| Formula | Space group | Theory | Result |
|---|---|---|---|
| MnFe3Ge4 | R3 | GGA-PBEsol | unit cell volume (hexagonal axes) 296.1 Å³; number of atoms in the cell 24; volume per atom 12.34 Å³ |
| Ba2Sr2Ga12AlIn3 | I4mm | GGA-PBEsol | unit cell volume 918.6 Å³; number of atoms in the cell 40 |
| Mg12PdIn3 | P4/mmm | r²SCAN | unit cell volume (16 atoms) 338.4 Å³; volume per atom 21.15 Å³ |
| MgWMn2B4 | Pmmm | OFR2 | unit cell volume (Z = 1) 76.63 Å³; volume per atom 9.578 Å³ |
| ZrNbAlC | P63mc | LDA | unit cell volume 121.2 Å³; number of atoms in the cell 8; volume per atom 15.16 Å³ |
| HfZr3N2 | P-3m1 | GGA-PBEsol | unit cell volume 189.2 Å³; number of formula units Z 2; volume per atom 15.77 Å³ |
| RbCsIn2Se4 | P-6m2 | GGA-PBEsol | unit cell volume 232.0 Å³; number of formula units Z 1 |
| Zr6RhSn2 | P-62m | r²SCAN | unit cell volume 197.3 Å³; number of atoms in the cell 9 |